DFT results

1. wurtsalt ZnZrN2, P_{N} center (6-fold site), 1 in 18: HISS calculated widest gap near the Fermi level 3.279 eV, calculated gap between filled and empty levels 3.279 eV